DFT results

r2SCAN+rVV10 gives orthorhombic AuF7SnSr in No. 46 a unit cell volume of 1771 Å³ and a number of formula units Z of 12.